First-principles data

| formula | space group | system | theory | binding energy of the lowest singlet exciton by the Bethe-Salpeter equation [eV] | height of the first bright exciton above the lowest singlet [meV] | separation of the lowest singlet from the first that isn't dark [meV] | total oscillator strength of the first bright exciton [per nm³] | best-polarised oscillator strength of the first bright exciton [per nm³] | height of the lowest singlet exciton above the lowest triplet [meV] |
|---|---|---|---|---|---|---|---|---|---|
| Ca<sub>2</sub>Ti<sub>3</sub>O<sub>8</sub> | #12 | gap: G0W0 | the Bethe-Salpeter equation (on r²SCAN's bands) | 0.930 | 74 | 41 | 0.35 | 1.1 | 98.4 |